Computed values

According to PBE, KInPI [R3m] has a unit cell volume (hexagonal axes) of 386.9 Å³ and a number of formula units Z of 3.
According to PBEsol, GaAsS₃Se [P1] has a unit cell volume of 144.0 Å³, a number of formula units Z of 1 and a volume per atom of 24.00 Å³.
According to N12, NbNi2 [C2/m] has a unit cell volume of 76.19 Å³, a number of formula units Z of 2 and a volume per atom of 12.70 Å³.
At the PBEsol level, LaY4Si2O12 [C2/m] shows a unit cell volume (38 atoms) of 471.1 Å³.